Task: estimate the r2SCAN meta-GGA result for BaZrN2 in P4/nmm (at 4 GPa).
Answer: change in volume -3.440 %

Task: estimate the r2SCAN meta-GGA result for Be2SSe in I-42d, #122 (under 12 GPa).
Answer: change in volume -10.46 %

Task: estimate the DFT (PBEsol) result for TiSiC2 in R3m (at 6 GPa).
Answer: change in volume -2.949 %

Task: estimate the r2SCAN meta-GGA result for TlSe-type GaInTe2 (under 1 GPa).
Answer: change in volume -4.009 %

Task: estimate the r2SCAN meta-GGA result for ThCr2Si2-type Co2LaP2 (under 6 GPa).
Answer: change in volume -4.578 %

Q: What does HSE06+D3 give for CH4N2Se in P4/nmm, #129 (under 2 GPa)?
A: The change in volume is -8.463 %.

Q: What does r2SCAN meta-GGA give for strontium calcium antimonide (SrCaSb) in I4/mmm, #139 (under 4 GPa)?
A: The change in volume is -9.009 %.

Q: What does r2SCAN meta-GGA give for Ba2AuAg3Ge4 in P-4m2 (at 3 GPa)?
A: The change in volume is -4.013 %.

Q: What does r2SCAN meta-GGA give for potassium thallium vanadium selenide (K2TlVSe4) in I-42m, #121 (under 1 GPa)?
A: The change in volume is -4.569 %.